C$_{6}$H$_{6}$CuN$_{5}$ (No. 59), electrons in the conduction band by HSE06 with spin–orbit coupling → Seebeck coefficient at 900 K and a carrier concentration of 1e+18 cm⁻³ -773 μV/K, Seebeck coefficient at 900 K and a carrier concentration of 1e+19 cm⁻³ -574 μV/K, Seebeck coefficient at 900 K and a carrier concentration of 1e+20 cm⁻³ -377 μV/K, Seebeck coefficient at 900 K and a carrier concentration of 1e+21 cm⁻³ -186 μV/K
Ca$_{5}$Si$_{2}$N$_{6}$ (No. 12), temperature: 300 by r²SCAN → lattice thermal conductivity along the most conductive direction at room temperature (BTE, r2SCAN) 2.61 W/m-K, 4ph scattering rate Γ$_{4ph}$ normalised by the total rate for heat-carrying modes at room temperature (BTE with r2SCAN force constants) 15.5 %, phonon mean free path at 50% cumulative lattice thermal conductivity at room temperature (BTE, r2SCAN) 3.1 nm